Calculated properties

formula & symmetry & system & theory & remark & result \\
\hline
C₁₈H₁₅BrO₃ & P1̄ & - & r2SCAN+rVV10 & - & E_above_hull 208 meV per atom; cohesive energy per atom 5.12 eV per atom; calculated density 1.68 g cm⁻³ \\
CeZn₃ & Pnma & - & r2SCAN & - & highest spin moment in any atom-centred sphere 0.94 μ_B; energy of the lowest competing magnetic order relative to the lowest altermagnetic order -7.6 meV per magnetic atom \\
Sb4Te3 & R-3m & holes & HSE06 + SOC & - & Seebeck coefficient at 600 K and a carrier concentration of 1e+19 cm⁻³ 57 μV/K; Seebeck coefficient at 600 K and a carrier concentration of 1e+20 cm⁻³ 58 μV/K \\
Ba₂InSbSe₅ & Cmc2₁ & Te(Sb) & r2SCAN+rVV10 with HSE06 band edges & further charges may be stable; By its imaginary polar vibration the perfect crystal would distort at 0 K, and these numbers are for the undistorted form & ZPL for capture of a valence-band hole (initial charge state -1) 0.79 eV; structural relaxation energy after a defect of charge -1 captures a hole 0.54 eV; average vibrational quantum for hole capture by a center of charge -1 12 meV; lower bound on the electron–phonon coupling strength (Huang–Rhys S) for hole capture at defect charge -1 44.6; classical hole capture barrier from the configuration coordinate diagram (initial charge -1) 0.03 eV \\
AgHg₂PdF₈ & P2/m & - & r2SCAN & - & ΔEf -1.5 eV per atom \\
tetragonal TiAl(110) deposited on cubic InSb(100) & - & - & r2SCAN+rVV10 & this method failed a lab check: work of separation & work of interfacial separation 1.68 J/m2 \\
Eu(BF4)2 & C2/m & - & r2SCAN & - & me* 0.99 m₀ \\
Rh2ZnAl8 & C2/m & - & r2SCAN & - & shear modulus μ 62.7 GPa; tensile modulus 161 GPa; Poisson coefficient 0.28; calculated density 4.82 g cm⁻³; hydrostatic bulk modulus 122 GPa; universal anisotropy index A^U 0.21 \\